crystal & space group & method & volume of the conventional unit cell [Å³] & number of formula units Z & volume per atom [Å³] \\
\hline
CuAlS2 & P42/m & HSE06 hybrid DFT & 207.6 & 2 & 25.95 \\